Simulation summary

[DFT-r2SCAN] Mo2 Ni3 Pt4 (space group C2/m, #12): R at λ = 450 nm = 70 %, R at λ = 550 nm = 68 %, R at λ = 633 nm = 65 %, R at λ = 650 nm = 65 %
[DFT-r2SCAN] Be19 Rh40 Si21 (space group I4/m, #87): occupied Rh d-band center = -4.11 eV